| compound | space group | method | Stoner factor (maximum value) |
|---|---|---|---|
| Ni3Cu7 | No. 12 | linear response in LDA | 0.64 |